First-principles data

Task: estimate the HSE06 + spin-orbit coupling result for the InxGa1−xAs (x = 0.25)–AlP heterointerface on GaAs(001).
Answer: electron barrier from the first layer into the second -0.072 eV, hole barrier from the first layer into the second 1.008 eV, calculated first layer's gap 0.950 eV and calculated second layer's gap 1.886 eV

Task: estimate the HSE06 + spin-orbit coupling result for the ZnxCd1−xSe (x = 0.375)–CdxMg1−xS (x = 0.875) heterointerface on Zn0.625Cd0.375Se(001).
Answer: electron barrier from the first layer into the second 0.0251 eV, hole barrier from the first layer into the second 0.720 eV, calculated first layer's gap 1.60 eV and calculated second layer's gap 2.35 eV

Task: estimate the a dielectric-dependent hybrid + spin-orbit coupling result for the KNbO3–BaxSr1−xHfO3 (x = 0.5) heterointerface on BaSn0.5Ti0.5O3(001) (remark: this method failed a lab check: barrier for electrons).
Answer: electron barrier from the first layer into the second 2.682 eV

Q: What does HSE06 + spin-orbit coupling give for In0.5Ga0.5P/In0.375Al0.625P on GaAs(001)?
A: The electron barrier from the first layer into the second is -0.111 eV, the hole barrier from the first layer into the second is 0.312 eV, the calculated first layer's gap is 1.94 eV and the calculated second layer's gap is 2.14 eV.

Q: What does HSE06 + spin-orbit coupling give for Al0.375Ga0.625N/In0.1875Al0.375Ga0.4375N on GaN(0001)?
A: The electron barrier from the first layer into the second is -0.513 eV, the calculated first layer's gap is 3.881 eV and the calculated second layer's gap is 3.201 eV.

Q: What does HSE06 + spin-orbit coupling give for the HgxCd1−xS (x = 0.3125)–CdS1−xSex (x = 0.5) heterointerface on InP(001)?
A: The electron barrier from the first layer into the second is 0.319 eV, the hole barrier from the first layer into the second is -0.139 eV, the calculated first layer's gap is 1.474 eV and the calculated second layer's gap is 1.655 eV.

Task: estimate the HSE06 + spin-orbit coupling result for the MgS1−xSex (x = 0.3125)–AlxGa1−xAs (x = 0.4375) heterointerface on Ge(110) (remark: this method failed a lab check: barrier for electrons).
Answer: electron barrier from the first layer into the second 0.073 eV

Task: estimate the HSE06 + spin-orbit coupling result for the InxAl1−xAs (x = 0.4375)–GaAs1−xSbx (x = 0.5) heterointerface on InP(001).
Answer: electron barrier from the first layer into the second -0.0988 eV, hole barrier from the first layer into the second -0.688 eV, calculated first layer's gap 1.53 eV and calculated second layer's gap 0.741 eV

Q: What does HSE06 + spin-orbit coupling give for the CdS1−xSex (x = 0.9375)–GaP1−xSbx (x = 0.9375) heterointerface on InAs(110) (remark: this method failed a lab check: barrier for electrons)?
A: The electron barrier from the first layer into the second is 0.608 eV.

Q: What does a dielectric-dependent hybrid + spin-orbit coupling give for the LaxY1−xInO3 (x = 0.5)–LaScO3 heterointerface on K0.5Ag0.5NbO3(001) (remark: this method failed a lab check: barrier for electrons)?
A: The electron barrier from the first layer into the second is 1.140 eV.

Task: estimate the HSE06 + spin-orbit coupling result for the InAs1−xSbx (x = 0.125)–AlSb heterointerface on InAs(001).
Answer: electron barrier from the first layer into the second 1.347 eV, hole barrier from the first layer into the second -0.063 eV, calculated first layer's gap 0.136 eV and calculated second layer's gap 1.419 eV

Q: What does HSE06 + spin-orbit coupling give for the Ge1−xSnx (x = 0.125)–Si1−xGex (x = 0.21875) heterointerface on Si0.5Ge0.5(001)?
A: The electron barrier from the first layer into the second is -0.363 eV, the hole barrier from the first layer into the second is 0.939 eV and the calculated second layer's gap is 0.870 eV.

Q: What does a dielectric-dependent hybrid + spin-orbit coupling give for the SrZrO3–K0.5Na0.5Ta0.5Nb0.5O3 heterointerface on KNbO3(001) (remark: this method failed a lab check: barrier for electrons)?
A: The electron barrier from the first layer into the second is -2.13 eV.

Task: estimate the HSE06 + spin-orbit coupling result for In0.0625Al0.9375P/GaAs on GaAs(110).
Answer: electron barrier from the first layer into the second 0.126 eV, hole barrier from the first layer into the second -0.888 eV, calculated first layer's gap 2.067 eV and calculated second layer's gap 1.304 eV

Task: estimate the HSE06 + spin-orbit coupling result for the InxGa1−xN (x = 0.125)–In0.125Al0.125Ga0.75N heterointerface on GaN(0001).
Answer: electron barrier from the first layer into the second 0.147 eV, calculated first layer's gap 2.75 eV and calculated second layer's gap 2.93 eV

Q: What does a dielectric-dependent hybrid + spin-orbit coupling give for the SrxPb1−xSnO3 (x = 0.5)–SrHfO3 heterointerface on LaAl0.5Y0.5O3(001) (remark: this method failed a lab check: barrier for electrons)?
A: The electron barrier from the first layer into the second is 2.049 eV.

Q: What does a dielectric-dependent hybrid + spin-orbit coupling give for Ba0.5Pb0.5Sn0.5Ti0.5O3/SrZrO3 on Ba0.5Pb0.5Sn0.5Ti0.5O3(001) (remark: this method failed a lab check: barrier for electrons)?
A: The electron barrier from the first layer into the second is 1.113 eV.

Task: estimate the HSE06 + spin-orbit coupling result for the InAs1−xPx (x = 0.875)–In0.5625Ga0.4375As0.8125P0.1875 heterointerface on InP(001).
Answer: electron barrier from the first layer into the second -0.167 eV, hole barrier from the first layer into the second -0.301 eV, calculated first layer's gap 1.234 eV and calculated second layer's gap 0.766 eV

Q: What does HSE06 + spin-orbit coupling give for the GaP–GaAs1−xPx (x = 0.75) heterointerface on GaP(001)?
A: The electron barrier from the first layer into the second is -0.013 eV, the hole barrier from the first layer into the second is -0.218 eV, the calculated first layer's gap is 2.218 eV and the calculated second layer's gap is 1.987 eV.

Task: estimate the HSE06 + spin-orbit coupling result for the Si0.25Ge0.65625Sn0.09375–Ge heterointerface on Ge(110).
Answer: electron barrier from the first layer into the second 0.010 eV, hole barrier from the first layer into the second -0.026 eV, calculated first layer's gap 0.732 eV and calculated second layer's gap 0.716 eV

Task: estimate the HSE06 + spin-orbit coupling result for the InxGa1−xAs (x = 0.8125)–InAs1−xSbx (x = 0.375) heterointerface on InAs(001) (remark: a layer has next to no gap).
Answer: electron barrier from the first layer into the second 0.133 eV, hole barrier from the first layer into the second -0.373 eV, calculated first layer's gap 0.262 eV and calculated second layer's gap 0.022 eV

Q: What does HSE06 + spin-orbit coupling give for the AlxGa1−xN (x = 0.0625)–AlN heterointerface on Al0.625Ga0.375N(0001)?
A: The electron barrier from the first layer into the second is 1.322 eV, the calculated first layer's gap is 3.427 eV and the calculated second layer's gap is 5.426 eV.

Q: What does HSE06 + spin-orbit coupling give for the AlxGa1−xP (x = 0.875)–GaP heterointerface on GaP(001)?
A: The electron barrier from the first layer into the second is 0.534 eV, the hole barrier from the first layer into the second is -0.519 eV, the calculated first layer's gap is 2.203 eV and the calculated second layer's gap is 2.218 eV.

Task: estimate the HSE06 + spin-orbit coupling result for the In0.75Ga0.25As0.3125P0.6875–In0.375Al0.125Ga0.5As0.5625P0.4375 heterointerface on GaAs(001).
Answer: electron barrier from the first layer into the second 0.288 eV, hole barrier from the first layer into the second 0.023 eV, calculated first layer's gap 1.217 eV and calculated second layer's gap 1.529 eV

Task: estimate the HSE06 + spin-orbit coupling result for the InAs1−xPx (x = 0.5)–InxAl1−xAs (x = 0.875) heterointerface on InP(001).
Answer: electron barrier from the first layer into the second -0.0618 eV, hole barrier from the first layer into the second -0.173 eV, calculated first layer's gap 0.834 eV and calculated second layer's gap 0.600 eV

Q: What does HSE06 + spin-orbit coupling give for the GaAs–In0.1875Al0.4375Ga0.375P heterointerface on AlAs0.375P0.625(001)?
A: The electron barrier from the first layer into the second is -0.061 eV, the hole barrier from the first layer into the second is 0.854 eV, the calculated first layer's gap is 1.410 eV and the calculated second layer's gap is 2.203 eV.

Q: What does HSE06 + spin-orbit coupling give for the In0.375Al0.25Ga0.375As–In0.8125Al0.1875As0.3125P0.6875 heterointerface on In0.4375Ga0.5625As(110)?
A: The electron barrier from the first layer into the second is 0.140 eV, the hole barrier from the first layer into the second is 0.241 eV, the calculated first layer's gap is 1.075 eV and the calculated second layer's gap is 1.455 eV.

Q: What does HSE06 + spin-orbit coupling give for Al0.3125Ga0.6875N/Al0.4375Ga0.5625N on GaN(0001)?
A: The electron barrier from the first layer into the second is 0.167 eV, the calculated first layer's gap is 3.80 eV and the calculated second layer's gap is 4.00 eV.

Task: estimate the HSE06 + spin-orbit coupling result for In0.375Al0.625P/MgS0.6875Se0.3125 on GaAs(110) (remark: this method failed a lab check: barrier for electrons).
Answer: electron barrier from the first layer into the second 0.297 eV

Q: What does HSE06 + spin-orbit coupling give for the In0.1875Al0.8125As0.875Sb0.125–In0.5Al0.3125Ga0.1875As heterointerface on InP(001)?
A: The electron barrier from the first layer into the second is -0.512 eV, the hole barrier from the first layer into the second is -0.052 eV, the calculated first layer's gap is 1.677 eV and the calculated second layer's gap is 1.114 eV.

Q: What does HSE06 + spin-orbit coupling give for the In0.1875Al0.75Ga0.0625As0.1875P0.8125–In0.3125Ga0.6875As0.8125P0.1875 heterointerface on GaAs(001)?
A: The electron barrier from the first layer into the second is -0.154 eV, the hole barrier from the first layer into the second is -0.766 eV, the calculated first layer's gap is 2.01 eV and the calculated second layer's gap is 1.09 eV.

Task: estimate the HSE06 + spin-orbit coupling result for Ge0.875Sn0.125/Si0.40625Ge0.59375 on Ge(001).
Answer: electron barrier from the first layer into the second -0.165 eV, hole barrier from the first layer into the second 0.492 eV and calculated second layer's gap 0.710 eV